trigonal cadmium (Cd) (P-3m1) by PBEsol, harmonic -> edge ratio ν_high/ν_low of the lowest-frequency vibrational band gap calculated with PBEsol (1 if no gap opens) 1, ZPE (PBEsol) 14.4 meV atom⁻¹, harmonic lattice entropy at 298 K from PBEsol phonons 52.8 J/(mol K), harmonic lattice specific heat at 298 K computed with the PBEsol functional 24.6 J/(mol K) [experiment: Cd (gamma): standard entropy = 51.76 J/(mol K) (298 K); Cd (hexagonal close packed, P63/mmc): heat capacity = 26 J/(mol K) (298 K)]
trigonal Hf4Cs8AsF21 (P3m1) by PBEsol, harmonic -> edge ratio ν_high/ν_low of the lowest-frequency vibrational band gap calculated with PBEsol (1 if no gap opens) 1.56, ZPE (PBEsol) 34.8 meV atom⁻¹, harmonic lattice entropy at 298 K from PBEsol phonons 1340 J/(mol K)
hexagonal Zn3Ni2Th (P6/mmm), element: Zn by PBEsol, harmonic -> edge ratio ν_high/ν_low of the lowest-frequency vibrational band gap calculated with PBEsol (1 if no gap opens) 1, ZPE (PBEsol) 26.6 meV atom⁻¹, harmonic lattice entropy at 298 K from PBEsol phonons 219.6 J/(mol K), harmonic lattice specific heat at 298 K computed with the PBEsol functional 143.4 J/(mol K), PBEsol zinc phonon band center 160 cm-1, Zn RMS thermal displacement per Cartesian direction at 298 K from PBEsol 0.082 Å
K4OI2 (I4/mmm), element: K by PBEsol, harmonic -> edge ratio ν_high/ν_low of the lowest-frequency vibrational band gap calculated with PBEsol (1 if no gap opens) 1.12, ZPE (PBEsol) 20.7 meV atom⁻¹, harmonic lattice entropy at 298 K from PBEsol phonons 322.0 J/(mol K), harmonic lattice specific heat at 298 K computed with the PBEsol functional 168.7 J/(mol K), PBEsol potassium phonon band center 107 cm-1, K RMS thermal displacement per Cartesian direction at 298 K from PBEsol 0.176 Å
ZrN2 (I4/mcm) by PBEsol, harmonic -> edge ratio ν_high/ν_low of the lowest-frequency vibrational band gap calculated with PBEsol (1 if no gap opens) 1.32, ZPE (PBEsol) 83.6 meV atom⁻¹, harmonic lattice entropy at 298 K from PBEsol phonons 41.1 J/(mol K)
hexagonal Li7B2 (P-6m2) by PBEsol, harmonic -> edge ratio ν_high/ν_low of the lowest-frequency vibrational band gap calculated with PBEsol (1 if no gap opens) 1.02, ZPE (PBEsol) 62.4 meV atom⁻¹, harmonic lattice entropy at 298 K from PBEsol phonons 177.3 J/(mol K)
ScPd2Ge2 (I4/mmm), element: Ge by PBEsol, harmonic -> edge ratio ν_high/ν_low of the lowest-frequency vibrational band gap calculated with PBEsol (1 if no gap opens) 1.26, ZPE (PBEsol) 28.1 meV atom⁻¹, harmonic lattice entropy at 298 K from PBEsol phonons 184.0 J/(mol K), PBEsol germanium phonon band center 182 cm-1, mean force constant of Ge (PBEsol) 168 N/m, Ge RMS thermal displacement per Cartesian direction at 0 K from PBEsol 0.0427 Å
tetragonal Th2BiN2 (I4/mmm), element: Bi by PBEsol, harmonic -> edge ratio ν_high/ν_low of the lowest-frequency vibrational band gap calculated with PBEsol (1 if no gap opens) 1.78, ZPE (PBEsol) 45.8 meV atom⁻¹, harmonic lattice entropy at 298 K from PBEsol phonons 165.5 J/(mol K), PBEsol bismuth phonon band center 52 cm-1, mean force constant of Bi (PBEsol) 39 N/m, Bi RMS thermal displacement per Cartesian direction at 0 K from PBEsol 0.0431 Å
monoclinic Li2SiTeO6 (C2) by PBEsol, harmonic -> edge ratio ν_high/ν_low of the lowest-frequency vibrational band gap calculated with PBEsol (1 if no gap opens) 1, ZPE (PBEsol) 83.4 meV atom⁻¹, harmonic lattice entropy at 298 K from PBEsol phonons 135 J/(mol K)
rhombohedral MnNiCu2O6 (R3) by PBEsol, harmonic -> edge ratio ν_high/ν_low of the lowest-frequency vibrational band gap calculated with PBEsol (1 if no gap opens) 1, ZPE (PBEsol) 65.4 meV atom⁻¹, harmonic lattice entropy at 298 K from PBEsol phonons 174 J/(mol K)
rhombohedral Al2LiSbO6 (R3) by PBEsol, harmonic -> edge ratio ν_high/ν_low of the lowest-frequency vibrational band gap calculated with PBEsol (1 if no gap opens) 1, ZPE (PBEsol) 81.4 meV atom⁻¹, harmonic lattice entropy at 298 K from PBEsol phonons 133 J/(mol K), harmonic lattice specific heat at 298 K computed with the PBEsol functional 172 J/(mol K)
tetragonal Ga2In2Sr (I4/mmm), element: Sr by PBEsol, harmonic -> edge ratio ν_high/ν_low of the lowest-frequency vibrational band gap calculated with PBEsol (1 if no gap opens) 1.37, ZPE (PBEsol) 20.1 meV atom⁻¹, harmonic lattice entropy at 298 K from PBEsol phonons 221.0 J/(mol K), PBEsol strontium phonon band center 83 cm-1, mean force constant of Sr (PBEsol) 38 N/m, Sr RMS thermal displacement per Cartesian direction at 0 K from PBEsol 0.0499 Å
RbCu3Se2 (P-3m1), element: Cu by PBEsol, harmonic -> edge ratio ν_high/ν_low of the lowest-frequency vibrational band gap calculated with PBEsol (1 if no gap opens) 1.2, ZPE (PBEsol) 24.0 meV atom⁻¹, harmonic lattice entropy at 298 K from PBEsol phonons 259.8 J/(mol K), harmonic lattice specific heat at 298 K computed with the PBEsol functional 142.8 J/(mol K), PBEsol copper phonon band center 137 cm-1, Cu RMS thermal displacement per Cartesian direction at 298 K from PBEsol 0.165 Å
NaCu4S4 (C2/m) by PBEsol, harmonic -> edge ratio ν_high/ν_low of the lowest-frequency vibrational band gap calculated with PBEsol (1 if no gap opens) 1.23, ZPE (PBEsol) 33.9 meV atom⁻¹, harmonic lattice entropy at 298 K from PBEsol phonons 298.8 J/(mol K), harmonic lattice specific heat at 298 K computed with the PBEsol functional 207.9 J/(mol K)
tetragonal NiTiAs (P4/nmm) by PBEsol, harmonic -> edge ratio ν_high/ν_low of the lowest-frequency vibrational band gap calculated with PBEsol (1 if no gap opens) 1, ZPE (PBEsol) 38.0 meV atom⁻¹, harmonic lattice entropy at 298 K from PBEsol phonons 83.4 J/(mol K), harmonic lattice specific heat at 298 K computed with the PBEsol functional 68.7 J/(mol K)
cubic AlRh2Mg (Fm-3m) by PBEsol, harmonic -> edge ratio ν_high/ν_low of the lowest-frequency vibrational band gap calculated with PBEsol (1 if no gap opens) 1.37, ZPE (PBEsol) 42.8 meV atom⁻¹, harmonic lattice entropy at 298 K from PBEsol phonons 103.6 J/(mol K)